First-principles data

At the r2SCAN+rVV10 level, La2CuTe4 (space group P21/m, monoclinic) shows a formation energy of -1.4 eV per atom.
At the r²SCAN level, SrRu2B2 (space group Fddd, orthorhombic) shows a formation energy of -0.3 eV per atom.
According to r²SCAN, Sc4N3H (space group R-3m, rhombohedral) has a formation energy of -1.7 eV per atom.
At the r²SCAN level, CuNi2O4 (space group P2/m, monoclinic) shows a formation energy of -1.0 eV per atom.
According to r²SCAN, LaMg2Ag2 (space group I4/mmm, tetragonal) has a formation energy of -0.2 eV per atom.
At the optB86b-vdW level, TaRhP (space group Pnma) shows a formation energy of -0.8 eV per atom.
At the r2SCAN+rVV10 level, CuIn5S8 (space group F-43m) shows a formation energy of -0.7 eV per atom.
At the PBEsol level, rock-salt ScN (space group Fm-3m) shows a formation energy of -2.1 eV per atom. Measurements on ScN (Fm-3m) find a formation enthalpy of -75 kcal/mol (298 K).
At the PBE+D3 level, Cd3SCl4 (space group P-3m1, trigonal) shows a formation energy of -1.1 eV per atom.
According to r²SCAN, NaPbVO4 (space group P-1) has a formation energy of -2.2 eV per atom.
According to r²SCAN, rock salt LaSb (remark: doubtful: it includes the strain energy of another functional's geometry) has a formation energy of -1.5 eV per atom. Measurements on it find a formation enthalpy of -70.8 kcal/mol (NaCl type).
According to r2SCAN+rVV10, BaPdCl4 (space group I4/mcm) has a formation energy of -1.8 eV per atom.
According to r²SCAN, Li2CdPb (space group Fm-3m, cubic) has a formation energy of -0.3 eV per atom.
At the r²SCAN level, Cr4Se3S3 (space group R3, rhombohedral) shows a formation energy of -0.9 eV per atom.
According to r2SCAN+rVV10, RaS2O7 (space group C2/c, monoclinic) has a formation energy of -1.9 eV per atom.
At the vdW-DF-cx level, InGa3Se3S (space group P3m1, trigonal) shows a formation energy of -0.5 eV per atom.
At the r²SCAN level, Pb2MgReO6 (space group Fm-3m, cubic) shows a formation energy of -1.8 eV per atom.
At the r2SCAN+rVV10 level, Cr2O3 (space group R-3c) shows a formation energy of -2.5 eV per atom. Experimentally, Cr2O3 (R-3c) has a formation enthalpy of -1139.7 kJ/mol (298 K).
At the r2SCAN+rVV10 level, TlIn5S6 (space group P21/m) shows a formation energy of -0.7 eV per atom.
According to r2SCAN+rVV10, Nb2CS MAX phase (space group P63/mmc) has a formation energy of -1.0 eV per atom.
According to rev-vdW-DF2, PaTe3 (space group Cmcm, orthorhombic) has a formation energy of -0.7 eV per atom.
According to r²SCAN, ScRe2SiC (space group Cmcm, orthorhombic) has a formation energy of -0.4 eV per atom.
According to PBEsol, InGaSb2 (space group P3m1, trigonal) (2:2 superlattice) has a formation energy of -0.1 eV per atom.
At the r2SCAN+U level, MnTaO3F (space group Pc, monoclinic) shows a formation energy of -3.0 eV per atom.